Computed values

| formula | symmetry | theory | mean electron mass [m_e] |
|---|---|---|---|
| YBO$_{2}$Se | Cmc2$_{1}$ | PBEsol | 1.50 |